Calculated properties

Q: What does PBEsol+DMFT give for NbAu2 [I4/mmm]?
A: The electronic specific heat coefficient Cel/T is 5.028 mJ/(mol K²).